First-principles data

We ran r2SCAN on Li4Y3BiSe8 (R-3m, rhombohedral) and found that its Eg (r2SCAN, no SOC) is 2.26 eV.

When CdHg3MgTe5 (R3m, rhombohedral) (under 3 GPa pressure) is calculated with HSE06, the calculated energy gap is 0.7 eV.

When YZr2 (Cmcm, orthorhombic) is calculated with r2SCAN, the zz component of the Y electric-field-gradient tensor in its principal axis system is -8.66 ×10²¹ V/m² and the electric field gradient asymmetry η at the yttrium nucleus is 0.73.

When BaGa2GeS6 (P1, triclinic) is calculated with r2SCAN+rVV10, the V/N is 23 A^3/atom.

We ran r2SCAN on TaVO5 (P4/n) and found that its maximum polar LO phonon wavenumber is 1028 cm-1.

When TiTa5C3 (C2/m, monoclinic) is calculated with r2SCAN, the unscreened free-electron (Drude) plasma energy is 4.27 eV, the smallest eigenvalue of the unscreened plasma frequency tensor is 3.61 eV, the lowest plasmon energy is 21.91 eV, the solar absorptivity of the opaque material is 46 %, the luminous transmittance T_lum for a 10 nm thin film is 25 % and the hyperbolic window width is 0.00 eV.

We ran PET-OMATPES (a learned potential that was trained on r2SCAN), at its own relaxed structure and not DFT's on zinc-blende HgSe (F-43m) and found that its enthalpy of formation is -0.2 eV/atom. Experiment gives it a formation enthalpy of -60 kJ/mol (α, 298.15 K, third-law evaluation, gas flow vapour pressure).

When YMnInSe3 (P21/m) (at 300 K) is calculated with r2SCAN+rVV10, the third-order anharmonic force in classically sampled thermal configurations as a percent of the harmonic force is 23, the percent of heat-carrying phonon scattering due to four-phonon processes is 22 and the off-diagonal contribution to lattice thermal conductivity in percent is 19.